{"formula": "non-crystalline Al2O3–Y2O3 (66 mol% Al2O3, 34 mol% Y2O3)", "xc": "r2SCAN+rVV10", "remark": "a learned potential made the glass", "vibrational entropy at 300 K [k_B per atom]": 1.96, "zero-point vibrational energy (ZPVE) [meV per atom]": 80.3}
{"formula": "CuCdAlTe3", "sg": "Cm", "xc": "r2SCAN+rVV10", "constant-volume heat capacity at 50 K [J/(mol K)]": 64.2, "constant-volume heat capacity at 100 K [J/(mol K)]": 106.8, "constant-volume heat capacity at 200 K [J/(mol K)]": 135.0, "constant-volume heat capacity at 298 K [J/(mol K)]": 142.2, "constant-volume heat capacity at 600 K [J/(mol K)]": 147.6, "constant-volume heat capacity at 1000 K [J/(mol K)]": 148.8}
{"formula": "Sc2Nb3C4", "sg": "C2/m", "xc": "r2SCAN meta-GGA", "ΔE_hull [meV per atom]": 18, "cohesive energy per atom [eV/atom]": 7.17, "electronic DOS g(E_F) [per eV per atom]": 0.34, "Sommerfeld parameter γ from the bare DOS at E_F [mJ/(mol K²)]": 7.29, "theoretical density [g/cm3]": 5.94}
{"formula": "TiMnAs", "sg": "Pnma", "xc": "r2SCAN meta-GGA", "ΔE_hull [meV per atom]": 0.0, "cohesive energy per atom [eV/atom]": 4.35, "electronic DOS g(E_F) [per eV per atom]": 0.26, "Sommerfeld parameter γ from the bare DOS at E_F [mJ/(mol K²)]": 1.83, "theoretical density [g/cm3]": 6.74}
{"formula": "a-Ni50Ta30B20", "xc": "r2SCAN meta-GGA", "remark": "a learned potential made the glass", "electronic DOS g(E_F) [per eV per atom]": 0.61, "Sommerfeld constant from the bare density of states [×10⁻⁴ k_B/K per atom]": 1.7}
{"formula": "C15 LaMg2", "sg": "Fd-3m", "experiment": "Sommerfeld coefficient = 12.69 mJ/(mol K²)", "xc": "r2SCAN meta-GGA", "superconducting energy gap [meV]": 0.15, "superconducting gap spread [%]": 30, "London penetration depth λ_L [nm]": 72, "ξ [nm]": 380, "renormalized Sommerfeld coefficient γ_0(1 + λ_ep) [mJ/(K² mol of formula units)]": 8.0, "sum of the spin-up and spin-down DOS at the Fermi energy [per eV per atom]": 0.73}
{"formula": "Cu4Au4Zn", "sg": "I4/mmm", "xc": "r2SCAN meta-GGA", "ΔE_hull [meV per atom]": 9, "cohesive energy per atom [eV/atom]": 3.50, "electronic DOS g(E_F) [per eV per atom]": 0.28, "Sommerfeld parameter γ from the bare DOS at E_F [mJ/(mol K²)]": 5.94, "theoretical density [g/cm3]": 14.12, "formation enthalpy with spin-orbit coupling [eV/atom]": -0.095}
{"formula": "Ni2Sc2O7", "sg": "Fd-3m", "xc": "r2SCAN+U", "equilibrium volume at 300 K [Å³/atom]": 9.71, "density ρ at T = 300 K [g/cm3]": 4.96, "static-lattice bulk modulus [GPa]": 232, "inverse compressibility at 0 K [GPa]": 225, "inverse compressibility at 300 K [GPa]": 222, "isobaric heat capacity at 300 K [J/(mol K)]": 197}
{"formula": "NaPd3Hg5", "sg": "P6/mmm", "case": "element: Na", "xc": "a learned potential, harmonic, at constant volume, without any electrons' part, on a structure that the potential relaxed and DFT didn't", "constant-volume heat capacity C_V at 298 K (MLIP, harmonic approximation) [J/(mol K)]": 219.6}
{"formula": "CuFeAlS4", "sg": "P4_122", "xc": "r2SCAN meta-GGA", "ΔE_hull [meV per atom]": 59, "cohesive energy per atom [eV/atom]": 4.14, "electronic DOS g(E_F) [per eV per atom]": 0.09, "Sommerfeld parameter γ from the bare DOS at E_F [mJ/(mol K²)]": 1.40, "theoretical density [g/cm3]": 3.93}
{"formula": "YRu2GeSi", "sg": "I4mm", "case": "+1% biaxial strain in the (001) plane", "xc": "PBEsol+DMFT", "electronic specific-heat coefficient γ [mJ/(mol K²)]": 5.585}
{"formula": "ScZr7", "sg": "Immm", "xc": "r2SCAN meta-GGA", "ΔE_hull [meV per atom]": 25, "cohesive energy per atom [eV/atom]": 5.48, "electronic DOS g(E_F) [per eV per atom]": 0.55, "Sommerfeld parameter γ from the bare DOS at E_F [mJ/(mol K²)]": 10.48, "theoretical density [g/cm3]": 6.04}
{"formula": "TiIn", "sg": "P4/mmm", "xc": "PBEsol+DMFT", "electronic specific-heat coefficient γ [mJ/(mol K²)]": 5.788}
{"formula": "PdCuTe2Se2", "sg": "P2/m", "case": "superlattice, 1/1 stacking", "xc": "PBEsol+DMFT", "electronic specific-heat coefficient γ [mJ/(mol K²)]": 7.578}
{"formula": "Hf2V3Pt", "sg": "R-3m", "xc": "PBEsol+DMFT", "electronic specific-heat coefficient γ [mJ/(mol K²)]": 14.166}
{"formula": "CaAgAuSi2", "sg": "I-4m2", "xc": "r2SCAN meta-GGA", "ΔE_hull [meV per atom]": 30, "cohesive energy per atom [eV/atom]": 3.96, "electronic DOS g(E_F) [per eV per atom]": 0.26, "Sommerfeld parameter γ from the bare DOS at E_F [mJ/(mol K²)]": 3.00, "theoretical density [g/cm3]": 7.06, "formation enthalpy with spin-orbit coupling [eV/atom]": -0.429}
{"formula": "Li6CuB4O10", "sg": "P-1", "xc": "r2SCAN meta-GGA", "constant-volume heat capacity at 50 K [J/(mol K)]": 34, "constant-volume heat capacity at 100 K [J/(mol K)]": 107, "constant-volume heat capacity at 200 K [J/(mol K)]": 239, "constant-volume heat capacity at 298 K [J/(mol K)]": 326, "constant-volume heat capacity at 600 K [J/(mol K)]": 441, "constant-volume heat capacity at 1000 K [J/(mol K)]": 489}
{"formula": "HfMn5Al7", "sg": "Imm2", "xc": "r2SCAN meta-GGA", "ΔE_hull [meV per atom]": 88, "cohesive energy per atom [eV/atom]": 3.94, "electronic DOS g(E_F) [per eV per atom]": 0.53, "Sommerfeld parameter γ from the bare DOS at E_F [mJ/(mol K²)]": 16.2, "theoretical density [g/cm3]": 5.59, "formation enthalpy with spin-orbit coupling [eV/atom]": -0.279}
{"formula": "ScNi", "sg": "Pm-3m", "xc": "PBEsol+DMFT", "electronic specific-heat coefficient γ [mJ/(mol K²)]": 3.578}
{"formula": "Nb4MnFe3", "sg": "Im-3m", "xc": "PBEsol+DMFT", "electronic specific-heat coefficient γ [mJ/(mol K²)]": 67.400}
{"formula": "CsBeF3", "sg": "Pnma", "xc": "r2SCAN meta-GGA", "vibrational contribution to the entropy at 50 K [J/(mol K)]": 27.5, "vibrational contribution to the entropy at 100 K [J/(mol K)]": 60.5, "vibrational contribution to the entropy at 200 K [J/(mol K)]": 110.0, "vibrational contribution to the entropy at 298 K [J/(mol K)]": 146.0, "vibrational contribution to the entropy at 600 K [J/(mol K)]": 221.0, "vibrational contribution to the entropy at 1000 K [J/(mol K)]": 281.5}
{"formula": "HfTi3Sn2C2", "sg": "P3m1", "xc": "r2SCAN meta-GGA", "ΔE_hull [meV per atom]": 16, "cohesive energy per atom [eV/atom]": 6.06, "electronic DOS g(E_F) [per eV per atom]": 0.44, "Sommerfeld parameter γ from the bare DOS at E_F [mJ/(mol K²)]": 8.32, "theoretical density [g/cm3]": 7.81, "formation enthalpy with spin-orbit coupling [eV/atom]": -0.793}
{"formula": "AgCuZnSnTe4", "sg": "I-4", "xc": "r2SCAN+rVV10", "constant-volume heat capacity at 50 K [J/(mol K)]": 94.4, "constant-volume heat capacity at 100 K [J/(mol K)]": 155.2, "constant-volume heat capacity at 200 K [J/(mol K)]": 186.4, "constant-volume heat capacity at 298 K [J/(mol K)]": 193.6, "constant-volume heat capacity at 600 K [J/(mol K)]": 198.4, "constant-volume heat capacity at 1000 K [J/(mol K)]": 199.2}
{"formula": "Hf2MnPt", "sg": "P4/mmm", "xc": "r2SCAN meta-GGA", "ΔE_hull [meV per atom]": 155, "cohesive energy per atom [eV/atom]": 5.95, "electronic DOS g(E_F) [per eV per atom]": 0.80, "Sommerfeld parameter γ from the bare DOS at E_F [mJ/(mol K²)]": 7.52, "theoretical density [g/cm3]": 14.17, "formation enthalpy with spin-orbit coupling [eV/atom]": -0.546}